DFT results

formula, space group, system, functional, remark, result
Al₂SnWO₈, Cm, "neutral aluminum interstitial, 36-atom host supercell", r2SCAN0, -, calculated highest occupied to lowest unoccupied eigenvalue gap 2.067 eV; total spin magnetic moment of the cell 1 μB; largest atomic spin magnetic moment 0.285 μB
cubic indium mononitride, -, "silver-on-indium substitution, 1 out of 16", hybrid DFT (HSE06), "doubtful: the k-mesh, or the interpolation on it, may be too coarse", calculated highest occupied to lowest unoccupied eigenvalue gap 0.000 eV